First-principles data

With r2SCAN+U, we obtain for As1 Cr1 O6 Sr1 [P312] (300 K) an upper cut-off frequency enclosing 50% of the integrated spectral thermal conductivity κ(ω) for 100 nm grains of 77 cm-1 and an upper cut-off frequency enclosing 90% of the integrated spectral thermal conductivity κ(ω) for 100 nm grains of 210 cm-1.
Calculations on ScBr2I [C2/m] with HISS yield a computed lowest direct band-gap energy E_dir of 4.346 eV.
Calculations on Y5ScIn6 [Immm] with DFT-r2SCAN yield a 4d-projected electron count per Y site in the occupied bands of 2.2, an yttrium 4d band centre (filled states only, Fermi level at zero) of -2.07 eV, a 3d-projected electron count per Sc site in the occupied bands of 1.8, a scandium 3d band centre (filled states only, Fermi level at zero) of -1.56 eV, a 5s-projected electron count per In site in the occupied bands of 1.2 and an indium 5s band centre (filled states only, Fermi level at zero) of -5.99 eV.
With r2SCAN with HSE06 band edges, we obtain for interstitial O in Bi2Al4O9 [Pbam] (remark: further charges may be stable) a PL band width W(300 K) for electron capture by the -1 state of 0.71 eV.
Calculations on C14H8ClCrHgNO3 [P21] with r2SCAN+rVV10 yield a formation energy of -0.2 eV/atom.
Calculations on Ga5 Pd3 Sr1 [Cmcm] with DFT-r2SCAN yield an average volume of strontium atoms by Bader partitioning of 20.3 Å3, an average volume of palladium atoms by Bader partitioning of 22.6 Å3 and an average volume of gallium atoms by Bader partitioning of 16.4 Å3.
Calculations on Cu4 Y1 Zn8 [I4/mmm] with DFT-r2SCAN yield a bulk modulus of 111 GPa.
With DFT-r2SCAN, we obtain for Fe1 Ta1 Y1 [P4/nmm] a computed band-gap energy of 0.0 eV.
Calculations on Na2 Pu1 S4 Sb1 [P2/m] with r2SCAN shifted to the HSE06 gap yield a computed absorption onset relative to the band gap of 0.56 eV, a photon energy at which the direct absorption coefficient reaches 10 μm⁻¹ of 3.43 eV, an α_direct at λ = 589 nm of 0.00 per μm and a maximum theoretical PV efficiency for a 0.5-micrometer-thick absorber (direct absorption only) of 10.8 %.
With r2SCANh, we obtain for Cd1 Mo1 O6 Ti1 [P3] a formation energy of -2.3 eV/atom.
With r2SCAN+D4, we obtain for C18H4F4N4Te4 [P-1] (remark: without LO-TO splitting) a top zone-centre optical mode of 3208 cm-1.
With DFT-r2SCAN, we obtain for europium aluminium borate (EuAl3(BO3)4) [C2] a lattice vibrational free energy at 50 K of 107 meV atom⁻¹, a lattice vibrational free energy at 100 K of 107 meV atom⁻¹, a lattice vibrational free energy at 200 K of 102 meV atom⁻¹, a lattice vibrational free energy at 298 K of 92 meV atom⁻¹, a lattice vibrational free energy at 600 K of 34 meV atom⁻¹ and a lattice vibrational free energy at 1000 K of -93 meV atom⁻¹.
Calculations on half-Heusler HfPtGe (+1.2% axial strain in the [001] direction) with DD-PBE0 yield a computed band-gap energy of 1.4 eV.
Calculations on K2 N4 Ti1 U1 [P2/m] with DFT-r2SCAN yield a ⟨q_Bader⟩(K) of 0.78 e, a ⟨q_Bader⟩(U) of 2.48 e, a ⟨q_Bader⟩(Ti) of 2.07 e and a ⟨q_Bader⟩(N) of -1.53 e.
Calculations on Mn3 Te8 V1 [R-3m] with r2SCAN+rVV10 yield a site-projected magnetic moment of Mn of 3.59 μB and a site-projected magnetic moment of V of 1.83 μB.
Calculations on Ni1 P4 Si3 [I-42m] with r2SCAN + spin-orbit coupling (remark: The undoped crystal's own electrons and holes change the coefficient by 10 μV/K or more up to 10¹⁹ per cm³ at 600 K and up to 10²⁰ at 900 K, and the second set's often at heavier doping and lower temperature too. Those values hang on the gap, and on giving electrons and holes the same relaxation time. r2SCAN usually makes a gap too narrow. HSE06 gives these bands a gap of 0.90 eV) yield an intrinsic S_aa(300 K) of -27 uV/K, an intrinsic S_aa(600 K) of -4 uV/K, an intrinsic S_aa(900 K) of -9 uV/K, an intrinsic c-axis thermopower at 300 K of 648 uV/K, an intrinsic c-axis thermopower at 600 K of 197 uV/K and an intrinsic c-axis thermopower at 900 K of 71 uV/K.
With DFT-r2SCAN, we obtain for Au1 Li3 [Fm-3m] a modulus of rigidity of 10.1 GPa, an elastic modulus of 27.8 GPa, a Poisson's ratio ν of 0.37, a calculated density of 5.91 g cm⁻³, a hydrostatic bulk modulus of 36.5 GPa and a universal anisotropy index (5G_V/G_R + K_V/K_R − 6) of 13.
Calculations on Ag2 In1 O4 Ti1 [C2/m] with DFT-PBEsol (remark: not the ground state) yield a density of states within about 0.4 eV of the Fermi energy of 0.405 states/eV per atom, a maximum zone-centre vibrational frequency of the computational cell of 596.3 cm-1 and a maximum spin magnetic moment on a single atom of 0.407 μB.
Calculations on Ba2Cu6GaAl [R-3m] with DFT-r2SCAN yield a principal component of the electric field gradient at the barium site of -6.67 ×10²¹ V/m², an asymmetry parameter η of the Ba EFG tensor of 0.00, a Ba quadrupolar coupling magnitude of 38.1 MHz, a position of the highest-frequency peak in the barium NQR spectrum of 19.0 MHz, a principal component of the electric field gradient at the copper site of -2.96 ×10²¹ V/m² and an asymmetry parameter η of the Cu EFG tensor of 0.89.
Calculations on Ba2 In1 O6 Pt1 [R-3m] with DFT-r2SCAN yield a Curie point T_c of 148 K, a magnetic transition temperature (MFA) of 203 K, a paramagnetic Curie temperature θ_p of 200 K and a total magnon bandwidth W_mag of 144 meV.
With DFT-r2SCAN, we obtain for Ca1 Ga4 Pd2 Sr1 [Amm2] a formation energy of -0.7 eV/atom.
With r2SCAN+rVV10, we obtain for tungsten sulfide selenide (WSeS) [P-3m1] (600 K) a κ_L along a of 52 W/(m·K), a lattice thermal conductivity along the b axis of 52 W/(m·K) and a lattice thermal conductivity κ_l in the c direction of 0.57 W/(m·K).
With DFT-r2SCAN, we obtain for Eu1 H5 Rh1 [P212121] a shortest Rh–H distance of 1.60 angstrom and a shortest Eu–H distance of 2.36 angstrom.
With DFT-r2SCAN, we obtain for a (10-1)-oriented Al1 Be3 Mn12 Nb8 surface [P2/m] an E_vac − E_F of 4.1 eV.